Calculated properties

At the DFT-r2SCAN level, Ti₂Rh₅As (Pbam) shows a plasma frequency of 0.99 eV, a root-mean-square Fermi velocity of 2.36 ×10⁵ m/s, a figure of merit ρ0λ of 130 ×10⁻¹⁶ Ω m², a lowest free-carrier plasma energy of 0.80 eV, a maximum Drude plasma frequency of 1.13 eV and a ρλ along the most favorable axis of 91.0 ×10⁻¹⁶ Ω m².